Calculated properties

cubic MgO2, O-site Cl (Cl_O) / HSE / (0/+1) CTL above the VBM: 2.21 eV / (0/+1) CTL below the CBM: 4.14 eV / (−1/0) CTL above the VBM: 3.35 eV / (−1/0) CTL below the CBM: 3.01 eV
3R beta-CuSCN [R3m], interstitial Cu / HSE / (−3/−2) CTL above the VBM: 3.33 eV / (−3/−2) CTL below the CBM: 0.10 eV
ZnGaInO4 [No. 10], O-site F complexed with In-site W (F_O–W_In), ordered alloy / PBE0 (remark: F_O–W_In(+4) may not be converged) / (+3/+4) CTL above the VBM: 2.03 eV
Mg3Sb2 [No. 164], Sb-site Te (Te_Sb) / HSE / (0/+1) CTL above the VBM: 0.62 eV / (0/+1) CTL below the CBM: 0.00 eV
m-ZrO2, O-site F complexed with a Zr vacancy defect (F_O–Vac_Zr) / r²SCAN (remark: the host may rearrange around F_O–v_Zr(0); F_O–v_Zr can rearrange into a lower defect) / (−3/0) CTL above the VBM: 1.03 eV
Hf2MgO5 [No. 63], Hf-site Al (Al_Hf) / HSE (remark: further charges may be stable) / (−1/+1) CTL above the VBM: 1.68 eV / (−1/+1) CTL below the CBM: 4.77 eV
brookite TiO2, O self-interstitial (O_i) / r2SCAN with HSE06 band edges (remark: further charges may be stable) / (+3/+4) CTL above the VBM: 0.41 eV / (+3/+4) CTL below the CBM: 3.45 eV / (+2/+3) CTL below the CBM: 3.02 eV / (0/+2) CTL above the VBM: 1.11 eV / (0/+2) CTL below the CBM: 2.76 eV
ordered Ge0.4375Si0.5625 [No. 6], Ge-site Sb (Sb_Ge), 1a (0.63, 0, 0.63) / HSE (remark: further charges may be stable) / (0/+1) CTL above the VBM: 0.96 eV / (0/+1) CTL below the CBM: 0.03 eV